CaMg2CdTe2Se2 [I4/mmm, no. 139] | PET-MAD-S 1.6 (machine-learned potential) | unit cell volume (16 atoms) 410.7 Å³
Ni12Ge4SiTe7 [R3m] | DFT-r2SCAN | unit cell volume (hexagonal axes, Z = 3) 1348 Å³ | volume per atom 18.72 Å³
Sn2Co [I4/mcm, no. 140] | DFT-PBEsol | unit cell volume (12 atoms) 212.8 Å³
FeCl4 [Cmmm] | r2SCAN+rVV10 | unit cell volume (Z = 2) 229.0 Å³
LaGaSb2 [C2221] | PET-OMat-S (machine-learned potential) | unit cell volume 451.0 Å³ | number of formula units Z 4 | volume per atom 28.19 Å³
CaCoOS [Cmc21] | DFT-r2SCAN | unit cell volume 266.7 Å³ | number of formula units Z 4
FrTlS4 [P1, no. 1] | r2SCAN+rVV10 | unit cell volume 183.7 Å³ | number of atoms in the cell 6
NaLaZr2O6 [I-42m, no. 121] | DFT-r2SCAN | unit cell volume (20 atoms) 271.3 Å³ | volume per atom 13.56 Å³
Ca2VO4 [Fd-3m, no. 227] | SOGGA | unit cell volume 727.6 Å³ | number of formula units Z 8
Hg2TeS [Cm, no. 8] | r2SCAN+rVV10 | unit cell volume 478.1 Å³ | number of formula units Z 4
HfZr3Zn4 [Im-3m] | DFT-PBEsol | unit cell volume 283.3 Å³ | number of formula units Z 2
SnPb3 [P-4m2, no. 115] | SG4 | unit cell volume 158.2 Å³ | number of formula units Z 1
V2SeS [C2/m, no. 12] | PET-MAD-S 1.6 (machine-learned potential) | unit cell volume 232.3 Å³ | number of formula units Z 4
TiTeSe [P2/m, no. 10] | DFT-r2SCAN | unit cell volume (Z = 2) 156.9 Å³ | volume per atom 26.15 Å³
GeSi4 [I-4m2, no. 119] | PET-OMat-S (machine-learned potential) | unit cell volume 419.6 Å³ | number of formula units Z 4
cuprite-type silver(I) oxide | DFT (LDA) | unit cell volume 99.86 Å³ | number of atoms in the cell 6